r2SCAN meta-GGA predicts that chalcopyrite zinc silicon diarsenide has an rms vibrational amplitude of zinc along a single axis at T = 0 K of 0.047 angstrom, an rms vibrational amplitude of silicon along a single axis at T = 0 K of 0.048 angstrom and an rms vibrational amplitude of arsenic along a single axis at T = 0 K of 0.040 angstrom.
r²SCAN+U gives Ga2MnO8Te (space group Cmmm) an rms vibrational amplitude of manganese along a single axis at T = 0 K of 0.034 angstrom, an rms vibrational amplitude of gallium along a single axis at T = 0 K of 0.036 angstrom, an rms vibrational amplitude of tellurium along a single axis at T = 0 K of 0.027 angstrom and an rms vibrational amplitude of oxygen along a single axis at T = 0 K of 0.052 angstrom.